Simulation summary

NbReB [Cmcm]
functional: r²SCAN
unit-cell volume (12 atoms): 149.6 Å³

PdPtNi2Si4 [Pm, monoclinic]
functional: PET-OMat-S (machine-learned potential)
volume of the unit cell: 109.9 Å³
number of atoms in the cell: 8
volume per atom: 13.74 Å³

AsSe2 [C2/m, monoclinic]
functional: r2SCAN+D4
unit-cell volume: 602.2 Å³
number of formula units Z: 8

ScYTa2O8 [C2]
functional: PBE
volume of the conventional unit cell (Z = 2): 285.8 Å³

GaAlSb2 [P3m1]
functional: PET-OMat-S (machine-learned potential)
cell volume V: 120.6 Å³
number of formula units Z: 1

Mg2MoP2F [P-6m2, hexagonal]
functional: PET-MAD-S 1.6 (machine-learned potential)
conventional cell volume (6 atoms): 102.8 Å³

Zr5Al2C3 [R-3m, rhombohedral]
functional: r²SCAN
unit cell volume (hexagonal axes, 30 atoms): 496.8 Å³
volume per atom: 16.56 Å³

Ta5Ru [P4/mmm, tetragonal]
functional: PBEsol
unit cell volume (6 atoms): 101.1 Å³

Eu3Ni4Al4 [I-43m, cubic]
functional: PBE+U
unit cell volume (Z = 2): 427.9 Å³
volume per atom: 19.45 Å³

cobalt phosphosulphide [P21/c, monoclinic]
functional: PBEsol
cell volume V: 156.4 Å³
number of formula units Z: 4

Mg2RuH6 [Fm-3m, cubic]
functional: r²SCAN
unit-cell volume: 288.4 Å³
number of formula units Z: 4
volume per atom: 8.010 Å³

Mn2CoB2 [P4/mbm]
functional: r²SCAN
volume of the conventional unit cell (10 atoms): 90.80 Å³
volume per atom: 9.080 Å³